We ran r2SCAN on interstitial H diffusion in hafnium zirconium oxide (HfZrO4) (ordered ferroelectric, +1 charge state) (remark: this method missed its lab check) and found that its activation energy for migration in the (0 1 0) plane is 0.83 eV.

We ran r2SCAN on Ti5VAu2 intermetallic (P-4m2) and found that its density of states at the Fermi energy including spin-orbit interaction is 0.66 per eV per atom.

We ran HSE06 on holes in Sr3WO6 (Cc) (remark: The holes are so heavy that they may hop rather than move in bands, which the calculation assumes) and found that its thermoelectric power at 900 K and a carrier density of 1e+18 cm⁻³ is 838 uV/K, its thermoelectric power at 900 K and a carrier density of 1e+19 cm⁻³ is 640 uV/K, its thermoelectric power at 900 K and a carrier density of 1e+20 cm⁻³ is 442 uV/K and its thermoelectric power at 900 K and a carrier density of 1e+21 cm⁻³ is 248 uV/K.

When the (010) face of cobalt aluminum silicide (Co6Al5Si) (Cmmm) (Co2Al2-terminated, with Co2AlSi beneath) is calculated with r2SCAN, the magnetization integrated within the sphere around each topmost Co atom is 0.99 μ_B.